- GeO<sub>2</sub> in C2: DFT-r2SCAN distance to the next valence band 0.02 eV